DFT results

| compound | space group | functional | cell volume V [Å³] | number of atoms in the cell |
|---|---|---|---|---|
| Hf3GeO8 | Cmmm | GGA-PBEsol | 248.0 | 24 |